First-principles data

- TlGeS2 [Pnma], Cl on S's site, site 4c at 0.01 0.25 0.92: r²SCAN+rVV10 with HSE06 band edges transition level above valence band (+1/-1) 1.22 eV, transition level below conduction band (+1/-1) 0.89 eV
- CaF2 [Fm-3m], Ca vacancy: r2SCAN (remark: the host may rearrange around v_Ca(+1); a lower state of v_Ca(+1) may be missing; the host may rearrange around v_Ca(0)) transition level above valence band (+1/0) 0.13 eV
- ordered Sn₀.₈₇₅Ge₀.₁₂₅O₂ [Immm], F_O, Wyckoff 8l, x/a = 0, y/b = 0.19, z/c = 0.38: r²SCAN with HSE06 band edges transition level above valence band (+1/0) 2.81 eV, transition level below conduction band (+1/0) 0.02 eV
- Ag3Sn2Ge3P6 [I-43m], Sn vacancy: HSE06 (remark: further charges may be stable) transition level above valence band (0/-1) 0.02 eV, transition level below conduction band (0/-1) 0.48 eV, transition level above valence band (-1/-2) 0.09 eV, transition level below conduction band (-1/-2) 0.41 eV
- Bi₂WO₄(TeO₃)₂ [C2/c], V_W: HSE06 transition level above valence band (0/-2) 1.48 eV, transition level below conduction band (0/-2) 2.43 eV, transition level above valence band (-2/-6) 1.86 eV, transition level below conduction band (-2/-6) 2.05 eV
- CuNbO₃ [P2₁/c], Cuᵢ: r²SCAN with HSE06 band edges transition level above valence band (+2/+1) 0.86 eV, transition level below conduction band (+2/+1) 0.96 eV, transition level below conduction band (+1/0) 0.01 eV
- monoclinic ZnWO₄, F_O, at (x, y, z) = (0.28, 0.39, 0.06), Wyckoff 4g: r²SCAN with HSE06 band edges (remark: further charges may be stable) transition level above valence band (+1/0) 3.68 eV, transition level below conduction band (+1/0) 0.71 eV
- Cu₂BeSiSe₄ [I-42m], P_Si: HSE06 transition level above valence band (+1/0) 0.61 eV, transition level below conduction band (+1/0) 1.09 eV, transition level above valence band (0/-1) 0.91 eV, transition level below conduction band (0/-1) 0.79 eV
- Au(SeO₃)Cl [P-1], V_Cl, lattice site 2i, frac. coords [0.27, 0.2, 0.43]: r²SCAN+rVV10 with HSE06 band edges (remark: further charges may be stable) transition level above valence band (+1/0) 0.91 eV, transition level below conduction band (+1/0) 1.85 eV
- Cu₂HgSiSe₄ [Pmn2₁], La_Hg: HSE06 transition level above valence band (+1/0) 1.05 eV, transition level below conduction band (+1/0) 0.00 eV
- Ta₂PdS₆ [C2/m], P_S, lattice site 4i, frac. coords [0.01, 0, 0.24]: HSE06 transition level above valence band (0/-1) 0.01 eV, transition level below conduction band (0/-1) 0.29 eV
- BaYAgSe3 [Cmcm], N on Se's site, site 4c at 0 0.08 0.25: DD-RSH-CAM (remark: further charges may be stable) transition level above valence band (+2/-1) 0.38 eV, transition level below conduction band (+2/-1) 2.01 eV
- chalcopyrite CdSnAs₂, Sb_Sn: r²SCAN+rVV10 with HSE06 band edges transition level above valence band (+1/0) 0.27 eV, transition level below conduction band (+1/0) 0.00 eV
- Cs2Te2 [Pbam], Te vacancy: r²SCAN+rVV10 with HSE06 band edges transition level above valence band (0/-1) 1.41 eV, transition level below conduction band (0/-1) 0.42 eV, transition level above valence band (-1/-2) 1.75 eV, transition level below conduction band (-1/-2) 0.08 eV
- Ge₂P₂S₆ [Pc], Hᵢ: HSE06 transition level above valence band (+1/-1) 1.52 eV, transition level below conduction band (+1/-1) 1.37 eV
- rhombohedral Ba₂BiSbO₆, Sb_Bi: r²SCAN with HSE06 band edges transition level above valence band (+2/0) 1.57 eV, transition level below conduction band (+2/0) 1.30 eV, transition level above valence band (0/-2) 2.70 eV, transition level below conduction band (0/-2) 0.16 eV
- ordered Cd₀.₅Zn₀.₅S [Pmc2₁], Li_Zn: r²SCAN with HSE06 band edges transition level above valence band (+1/0) 0.04 eV, transition level below conduction band (+1/0) 2.57 eV, transition level above valence band (0/-1) 0.13 eV, transition level below conduction band (0/-1) 2.49 eV
- SrTiN2 [P4/nmm], interstitial Ti: HSE06 (remark: further charges may be stable) transition level above valence band (+1/0) 1.96 eV, transition level below conduction band (+1/0) 0.00 eV
- Na₂Ba₂UO₂S₄ [P-1], Hᵢ: HSE06 transition level above valence band (+1/0) 1.23 eV, transition level below conduction band (+1/0) 1.33 eV
- La(CN2)Cl [P21/m], interstitial Cl: HSE06 transition level above valence band (+1/-1) 1.46 eV, transition level below conduction band (+1/-1) 3.20 eV
- HfSiO₄ [I4₁/amd], Y_Hf–Y_Hf: PBE0 transition level above valence band (0/-1) 0.90 eV, transition level above valence band (-1/-2) 1.17 eV
- β-Ca2SiO4 [P21/c], As on Si's site: r²SCAN with HSE06 band edges transition level above valence band (+1/-1) 3.83 eV, transition level below conduction band (+1/-1) 2.82 eV
- YSc₃Se₆ [P2₁/m], N_Se, at (0.45, 0.25, 0.11) on a 2e lattice site: HSE06 transition level above valence band (0/-1) 0.03 eV, transition level below conduction band (0/-1) 1.14 eV
- Zr₃SiO₈ [I-42m], Cl_O, lattice site 8i, frac. coords [0.2, 0.2, 0.42]: r²SCAN with HSE06 band edges (remark: further charges may be stable) transition level above valence band (+1/0) 4.87 eV, transition level below conduction band (+1/0) 0.78 eV
- bixbyite In2O3 [Ia-3], Mg on In's site next to Si on In's site: HSE06 (remark: the host may rearrange around Mg_In–Si_In(+2)) transition level above valence band (+2/+1) 0.51 eV, transition level below conduction band (+2/+1) 2.09 eV
- Ba₂ZnSi₂O₇ [C2/c], Mn_Zn: HSE06 transition level above valence band (+2/+1) 0.46 eV, transition level below conduction band (+2/+1) 5.46 eV, transition level above valence band (+1/0) 1.84 eV, transition level below conduction band (+1/0) 4.07 eV
- MgCoBO₄ [Pnma], V_Co: r²SCAN with HSE06 band edges transition level above valence band (-2/-3) 3.64 eV, transition level below conduction band (-2/-3) 0.76 eV
- antifluorite K₂PtCl₆, Hᵢ: DD-RSH-CAM transition level above valence band (+1/0) 2.78 eV, transition level below conduction band (+1/0) 1.94 eV, transition level above valence band (0/-1) 3.82 eV, transition level below conduction band (0/-1) 0.90 eV
- a-Sc₂O₃, V_O, average over sites: HSE06 (remark: this method failed its lab check; a learned potential made the glass) transition level above valence band (+2/+1) 4.23 eV, transition level below conduction band (+2/+1) 1.25 eV, transition level above valence band (+1/0) 4.34 eV, transition level below conduction band (+1/0) 1.15 eV, transition level above valence band (0/-1) 5.03 eV, transition level below conduction band (0/-1) 0.45 eV
- LiMg₄Os₂H₁₃ [P6₃/mmc], Osᵢ: DD-RSH-CAM transition level above valence band (+4/+3) 1.25 eV, transition level below conduction band (+4/+3) 4.56 eV, transition level above valence band (+3/+2) 1.27 eV, transition level below conduction band (+3/+2) 4.54 eV, transition level above valence band (+2/0) 3.29 eV, transition level below conduction band (+2/0) 2.52 eV
- Ba₂Bi₂O₅ [P2₁/c], Hᵢ: DD-RSH-CAM transition level above valence band (+1/-1) 3.09 eV, transition level below conduction band (+1/-1) 0.73 eV
- Be2PN3 [Cmc21], interstitial N: r²SCAN with HSE06 band edges transition level above valence band (+2/+1) 1.70 eV, transition level below conduction band (+2/+1) 4.63 eV, transition level above valence band (+1/0) 1.74 eV, transition level below conduction band (+1/0) 4.59 eV, transition level above valence band (0/-1) 2.65 eV, transition level below conduction band (0/-1) 3.68 eV